DFT results

stillwellite-type BaBAsO₅ was studied in hybrid DFT (HSE06), where its electronic permittivity equals 2.85, its refractive index equals 1.69, its birefringence equals 0.032, its reflectance below the gap equals 0.066 and its electronic polarisability equals 10.0 Å³ per formula unit.

Within DFT (r2SCAN), BaTb₂PdO₅ in P4/mbm is found to have an electronic permittivity of 5.12, an ionic permittivity of 17.6, a refractive index of 2.26, a birefringence of 0.128, a reflectance below the gap of 0.150 and an electronic polarisability of 17.4 Å³ per formula unit.

Gd2Si4CN6 in P21/c was studied in r²SCAN and HSE06, where its electronic permittivity equals 5.19, its ionic permittivity equals 11.7, its refractive index equals 2.28, its birefringence equals 0.041, its reflectance below the gap equals 0.152 and its electronic polarisability equals 21.4 Å³ per formula unit.

Within hybrid DFT (HSE06), Pb9(ClO4)2F16 in R-3 is found to have an electronic permittivity of 2.91, a refractive index of 1.71, a birefringence of 0.002, a reflectance below the gap of 0.068 and an electronic polarisability of 52.9 Å³ per formula unit.

BaTiNb₄O₁₃ in Cmcm was studied in r²SCANh, where its electronic permittivity equals 5.03, its lowest optical vibration at Γ equals -141 cm⁻¹ and its highest vibration at Γ, with the longitudinal shift equals 914 cm⁻¹.

Within hybrid DFT (HSE06), Ba₇Ag(BO₃)₆ in P1̄ is found to have an electronic permittivity of 9.63, a refractive index of 3.10, a birefringence of 2.501, a reflectance below the gap of 0.263 and an electronic polarisability of 85.0 Å³ per formula unit.

Within r²SCAN and r²SCAN+rVV10, molybdic oxide in Pc is found to have an electronic permittivity of 5.52, an ionic permittivity of 26.2, a refractive index of 2.35, a birefringence of 0.608, a reflectance below the gap of 0.162 and an electronic polarisability of 7.21 Å³ per formula unit. Experimentally, MoO3 (Pnma) has an electronic permittivity of 5.31 and a refractive index of 2.3.

rock-salt lead(II) telluride was studied in r²SCAN and r²SCAN+rVV10, where its electronic permittivity equals 23.5, its ionic permittivity equals 252, its refractive index equals 4.84, its birefringence equals 0.000, its reflectance below the gap equals 0.433 and its electronic polarisability equals 14.4 Å³ per formula unit. In experiments on it, the electronic permittivity is 32.8 (NaCl type, 300 K) and the refractive index is 5.5 (infrared, over 3.5-40 um).

Pb₃Zr₂TiO₉ in Cm was studied in DFT (r2SCAN), where its electronic permittivity equals 5.71, its ionic permittivity equals 85.4, its refractive index equals 2.39, its birefringence equals 0.072, its reflectance below the gap equals 0.168 and its electronic polarisability equals 30.7 Å³ per formula unit.

double perovskite Sr₂CaUO₆ was studied in DFT (r2SCAN), where its electronic permittivity equals 3.79, its ionic permittivity equals 10.1, its refractive index equals 1.95, its birefringence equals 0.025, its reflectance below the gap equals 0.103 and its electronic polarisability equals 17.5 Å³ per formula unit.

Within hybrid DFT (HSE06), Cu2Al2TeSe3 in C2 is found to have an electronic permittivity of 6.73, a refractive index of 2.59, a birefringence of 0.006, a reflectance below the gap of 0.197 and an electronic polarisability of 28.8 Å³ per formula unit.

Cu₂InO₄ in I4₁/a was studied in r²SCAN and PBEsol+U, where its electronic permittivity equals 11.0, its ionic permittivity equals 6.36, its refractive index equals 3.32, its birefringence equals 0.766, its reflectance below the gap equals 0.288 and its electronic polarisability equals 13.3 Å³ per formula unit.

Ca₂(BO₃)Cl in P2₁/c was studied in DFT (r2SCAN), where its electronic permittivity equals 2.90, its ionic permittivity equals 4.47, its refractive index equals 1.70, its birefringence equals 0.055, its reflectance below the gap equals 0.068 and its electronic polarisability equals 9.65 Å³ per formula unit.

Within hybrid DFT (HSE06), NbN in I41md is found to have an electronic permittivity of 20.3, a refractive index of 4.51, a birefringence of 0.128, a reflectance below the gap of 0.406 and an electronic polarisability of 4.49 Å³ per formula unit.

Within DFT (r2SCAN), Sr₂LaTaO₆ in Pc is found to have an electronic permittivity of 4.03, a lowest optical vibration at Γ of 63 cm⁻¹ and a highest vibration at Γ, with the longitudinal shift of 742 cm⁻¹.

La₂SnO₅ in Pnma was studied in DFT (r2SCAN), where its electronic permittivity equals 4.13, its ionic permittivity equals 16.2, its refractive index equals 2.03, its birefringence equals 0.030, its reflectance below the gap equals 0.116 and its electronic polarisability equals 15.1 Å³ per formula unit.

Fe₂WO₆ in P4₂/mnm was studied in HSE06, on the structure from r²SCAN+U, where its electronic permittivity equals 6.05.

Ag2ZnO4 in I41/a was studied in DFT (r2SCAN) (remark: has imaginary modes), where its electronic permittivity equals 10.3, its refractive index equals 3.21, its birefringence equals 0.381, its reflectance below the gap equals 0.275, its electronic polarisability equals 14.6 Å³ per formula unit and its highest polar longitudinal frequency equals 643 cm-1.

Tl3TaS4 in I-43m was studied in hybrid DFT (HSE06), where its electronic permittivity equals 6.20, its refractive index equals 2.49, its birefringence equals 0.000, its reflectance below the gap equals 0.182 and its electronic polarisability equals 33.9 Å³ per formula unit.

NaLuCl₄ in Pbcn was studied in r²SCAN and r²SCAN+rVV10, where its electronic permittivity equals 2.77, its ionic permittivity equals 3.26, its refractive index equals 1.66, its birefringence equals 0.043, its reflectance below the gap equals 0.062 and its electronic polarisability equals 13.8 Å³ per formula unit.

Within DFT (r2SCAN), Al2GeS in I-42d is found to have an electronic permittivity of 8.90, a lowest optical vibration at Γ of 104 cm⁻¹, a highest vibration at Γ, with the longitudinal shift of 428 cm⁻¹ and a mean frequency of the polar vibrations of 324 cm⁻¹.

Within r²SCAN+U and HSE06, MgAlCrO₄ spinel in Imma is found to have an electronic permittivity of 3.43, an ionic permittivity of 4.95, a refractive index of 1.85, a birefringence of 0.112, a reflectance below the gap of 0.089 and an electronic polarisability of 7.41 Å³ per formula unit.

Within hybrid DFT (HSE06), CuZnPdO₄ in Imma is found to have an electronic permittivity of 5.80, a refractive index of 2.41, a birefringence of 0.379, a reflectance below the gap of 0.171 and an electronic polarisability of 11.2 Å³ per formula unit.

Within r²SCAN and r²SCAN+rVV10, Mg₄Se₃S in R3m is found to have an electronic permittivity of 4.14, an ionic permittivity of 2.41, a refractive index of 2.03, a birefringence of 0.004, a reflectance below the gap of 0.116 and an electronic polarisability of 24.5 Å³ per formula unit.